Simulation summary

At the r2SCAN level, Ta3ReRu in #123 shows a magnetization M of 0.05 μB/atom.
According to r2SCAN, YCoNi in Imma has a magnetization M of 0.00 μB/atom.
According to HSE06, Zn3Ga2Se6 in C2 has a magnetization M of 0.00 μB/atom.
At the MS-B86bl level, TiVS4 in #164 (in the HfVS4 lattice) shows a magnetization M of 0.17 μB/atom.